{"compound": "TaMo2Se6", "space_group": "#8", "method": "r2SCAN+D3(BJ)", "cell volume V [Å³]": 374.6, "number of atoms in the cell": 18}
{"compound": "Fe2PdO5", "space_group": "#15", "method": "r2SCAN+U", "cell volume V [Å³]": 339.2, "number of atoms in the cell": 32}
{"compound": "purple plague (AuAl2)", "space_group": "#225", "method": "r2SCAN+SOC", "cell volume V [Å³]": 215.6, "number of formula units Z": 4}
{"compound": "Ti3Al", "space_group": "#59", "method": "PET-OMat-S (machine-learned potential)", "cell volume V [Å³]": 134.2, "number of formula units Z": 2, "volume per atom [Å³]": 16.78}